The (001) face of VNiB (Pnma, #62) (NSP calculation) was studied in r2SCAN, where its workfunction equals 4.01 eV. The (110) face of MnAu (P4/mmm, #123) was studied in r2SCAN, where its workfunction equals 4.60 eV. The (100) face of Mg<sub>2</sub>PtPd<sub>3</sub> (Cmmm, #65) (6.0 Å thin film) was studied in r2SCAN, where its workfunction equals 4.53 eV. Within r2SCAN, a (100) film of Fe7Ni3 (about 13 Å thick ({110} on the underlying cubic axes)) is found to have a workfunction of 4.11 eV.